Computed values

At the r2SCAN+U+rVV10 level, C4H16Mn2N2O14P2 (space group P21/c) shows a me* along a of 4.1 m_e and an electron mass parallel to the b-axis of 24 m_e.

According to DFT-r2SCAN, Sn6NiY2 (space group No. 65) has a CIELAB lightness L* of 80, a redness (a*) of 2, a colour coordinate b* of 3 and a chroma C* of 4.

At the r2SCAN+U level, ilmenite-type cobalt titanate shows a cv at 298 K of 0.612 J/(g K).

At the DFT-HSE06 level, TlCeAgS3 (space group Cmcm) shows a theoretical minimum direct energy gap of 1.54 eV, a theoretical band gap including spin-orbit coupling of 1.25 eV and a theoretical direct gap Eg,dir with spin-orbit coupling included of 1.41 eV.

According to DFT-r2SCAN, MnZnS2 (space group No. 156) has a magnitude of CQ(Mn) of 4.17 MHz and a maximum manganese nuclear quadrupole resonance (NQR) frequency of 1.17 MHz.

At the DFT-r2SCAN level, RhMg11Ca (space group No. 12) shows a hyperbolic bandwidth of 0.00 eV and an average imaginary part of the interband relative permittivity (800–2500 nm) of 53.

At the r2SCAN+rVV10 with HSE06 band edges level, bromine at the tellurium position in GeNb2Te4 (space group No. 14) (site 4e at 0.37 0.74 0.12, in the growth that favours it most) shows a ΔHf (EF = E_VBM + Eg/2) of 1.05 eV.

According to HSE06 with spin–orbit coupling, holes in the valence band of MgTa2O6 (magnesium tantalate) (space group No. 60) (remark: The holes are so heavy that they may hop rather than move in bands, which the calculation assumes) has a 300 K Seebeck coefficient when doped to 1e+18 carriers per cubic centimeter of 744 μV K⁻¹, a 300 K Seebeck coefficient when doped to 1e+19 carriers per cubic centimeter of 546 μV K⁻¹, a 300 K Seebeck coefficient when doped to 1e+20 carriers per cubic centimeter of 352 μV K⁻¹ and a 300 K Seebeck coefficient when doped to 1e+21 carriers per cubic centimeter of 181 μV K⁻¹.

According to MACE-MPA-0 (machine-learned potential), Ga3CuIn2O6 (space group No. 12) (+1.5% biaxial strain in the (001) plane) has a volume of 13.0 Å³/atom.

According to r2SCAN+U and HSE06, TaFeCaO5 (space group No. 15) has an electronic part of the relative permittivity (εel) of 4.12, an ionic permittivity of 27.8, a refr. index of 2.03, an optical anisotropy Δn of 0.073, an optical reflectivity at photon energies below Eg of 0.116 and an electronic polarizability of 12.9 Å³ per formula unit.

At the DFT-r2SCAN level, AlGa2Sr (space group No. 62) shows a volume of 22.8 Å³/atom.

At the DFT-HSE06 level, nickel at the bismuth position in Bi2SrO4 (space group No. 12) (site 4i at 0.42 0 0.73) shows a (0/1+) thermodynamic transition level above the valence band edge of 0.58 eV, a (0/1+) thermodynamic transition level below the conduction band edge of 3.20 eV, a (1-/0) thermodynamic transition level above the valence band edge of 1.60 eV, a (1-/0) thermodynamic transition level below the conduction band edge of 2.18 eV, a (2-/1-) thermodynamic transition level above the valence band edge of 3.74 eV and a (2-/1-) thermodynamic transition level below the conduction band edge of 0.04 eV.

At the DD-RSH-CAM level, interstitial H in Mg3ZnS4 (space group P-43m) shows a (1-/1+) thermodynamic transition level above the valence band edge of 3.19 eV and a (1-/1+) thermodynamic transition level below the conduction band edge of 1.91 eV.

At the WC level, MnTiF6 (manganese hexafluorotitanate) (space group No. 225) shows a lowest zone-center optical phonon frequency (negative if imaginary) of -38.48 cm^-1.

According to r2SCAN shifted to the HSE06 gap, Ni2TlS3 (space group No. 164) has a refractive index for 589 nm light polarised normal to the c axis of 4.12 and a refractive index along the c axis at 589 nm of 3.49.

At the DFT-PBEsol level, LiTaS3 (space group Pnma) (+2% biaxial strain in the (010) plane) shows a volume of 18.4 Å³/atom.

According to HSE06 with spin–orbit coupling, chalcopyrite silver indium sulfide (space group No. 122) has an undoped Seebeck coefficient at 900 K of -591 μV K⁻¹.

At the r2SCAN+rVV10 level, NpSbBr6 (space group No. 5) shows an average Bader volume per Np atom of 22.0 Å3, an average Bader volume per Sb atom of 20.2 Å3 and an average Bader volume per Br atom of 39.5 Å3.

According to HSE06 with spin–orbit coupling, an InAsP (P fraction 0.4375)/Al0.6875Ga0.3125As0.375Sb0.625 heterostructure, strained to GaSb (001) has a ΔEc (Al0.6875Ga0.3125As0.375Sb0.625 relative to InAs0.5625P0.4375) of 0.959 eV, a ΔEv (InAs0.5625P0.4375 relative to Al0.6875Ga0.3125As0.375Sb0.625) of -0.320 eV, a theoretical energy gap of InAs0.5625P0.4375 of 0.565 eV and a theoretical energy gap of Al0.6875Ga0.3125As0.375Sb0.625 of 1.203 eV.

According to r2SCAN+rVV10, C20H22F4O6S2 (space group No. 5) has a carbon 2p occupation number per atom of 2.8, a C 2p-band center vs. VBM (occupied states) of -4.29 eV, a hydrogen 1s occupation number per atom of 0.7, a H 1s-band center vs. VBM (occupied states) of -4.83 eV, an oxygen 2p occupation number per atom of 4.7 and an O 2p-band center vs. VBM (occupied states) of -3.21 eV.

According to r2SCAN+rVV10 with HSE06 band edges, Mg2SiO4(101) (Pnma)/Zn2SnO4(101) (Imma) [spinel (111)] has a ΔEv (Mg2SiO4 relative to Zn2SnO4) of -0.678 eV and a ΔEc (Mg2SiO4 relative to Zn2SnO4) of 3.29 eV.

At the DFT-r2SCAN level, InGe2TaO8 (space group No. 119) shows a B/G of 2.52, a P-wave velocity VP of 7.01 km s⁻¹, a vt of 3.57 km s⁻¹, an average sound velocity of 4.00 km s⁻¹, a TD of 529 K and an amorphous limit of the lattice thermal conductivity of 1.6 W m-1 K-1.

At the DFT-r2SCAN level, In2Pt7MgP2 (space group No. 139) shows a magnitude of CQ(In) of 60.6 MHz, a maximum indium nuclear quadrupole resonance (NQR) frequency of 10.1 MHz, a principal EFG component Vzz at the P site of -2.45 ×10²¹ V/m² and a (Vxx − Vyy)/Vzz at the P site of 0.00.

At the r2SCAN+rVV10 level, ZrPaI6 (space group No. 162) shows a total magnetic moment per atom of 0.00 μ_B/atom.